* CdIn4Sb4S (R3m, #160): r2SCAN+rVV10 elastic modulus c11 80.7 GPa, elastic modulus c12 32.8 GPa, elastic modulus c13 28.1 GPa, elastic modulus c33 84.3 GPa, elastic modulus c44 17.9 GPa, elastic modulus c14 -7.1 GPa
* Mg3Rh2 (I4/mmm): r²SCAN elastic modulus c11 167 GPa, elastic modulus c12 73.2 GPa, elastic modulus c13 68.7 GPa, elastic modulus c33 85.5 GPa, elastic modulus c44 64.8 GPa, elastic modulus c66 71.8 GPa
* Y2CoIrGa (Imm2, #44): r²SCAN elastic modulus c11 167 GPa, elastic modulus c12 84.1 GPa, elastic modulus c13 90.2 GPa, elastic modulus c22 162 GPa, elastic modulus c23 65.7 GPa, elastic modulus c33 185 GPa
* Co2VSe4 (C2/m, #12): r²SCAN elastic modulus c11 131 GPa, elastic modulus c12 59.6 GPa, elastic modulus c13 47.0 GPa, elastic modulus c22 167 GPa, elastic modulus c23 65.4 GPa, elastic modulus c33 174 GPa
* CaMg5Au6 (P2/m): r²SCAN elastic modulus c11 136 GPa, elastic modulus c12 70.2 GPa, elastic modulus c13 43.1 GPa, elastic modulus c22 106 GPa, elastic modulus c23 69.0 GPa, elastic modulus c33 131 GPa
* CoGaWO6 (P42nm): r2SCAN+U elastic modulus c11 316 GPa, elastic modulus c12 217 GPa, elastic modulus c13 158 GPa, elastic modulus c33 492 GPa, elastic modulus c44 129 GPa, elastic modulus c66 225 GPa
* La4GeTe2Se (P2/m, #10): r2SCAN+rVV10 elastic modulus c11 105 GPa, elastic modulus c12 32.0 GPa, elastic modulus c13 48.7 GPa, elastic modulus c22 108 GPa, elastic modulus c23 49.6 GPa, elastic modulus c33 91.6 GPa
* LaAgO3 (Pbcm, #57): r²SCAN elastic modulus c11 146 GPa, elastic modulus c12 76.5 GPa, elastic modulus c13 81.2 GPa, elastic modulus c22 161 GPa, elastic modulus c23 77.1 GPa, elastic modulus c33 275 GPa
* barium hexafluorophosphate (P1, #1): r2SCAN+rVV10 elastic modulus c11 36.2 GPa, elastic modulus c12 18.1 GPa, elastic modulus c13 10.8 GPa, elastic modulus c22 40.3 GPa, elastic modulus c23 9.3 GPa, elastic modulus c33 32.5 GPa
* CsIn5S8 (C2/m, #12): r²SCAN elastic modulus c11 95.9 GPa, elastic modulus c12 35.2 GPa, elastic modulus c13 22.4 GPa, elastic modulus c22 94.0 GPa, elastic modulus c23 19.5 GPa, elastic modulus c33 71.0 GPa
* Ba2FePdO6 (Fm-3m, #225): r2SCAN+U elastic modulus c11 233 GPa, elastic modulus c12 114 GPa, elastic modulus c44 92.7 GPa
* C4H5AgN2 (P21/c): r2SCAN+rVV10 elastic modulus c46 5.2 GPa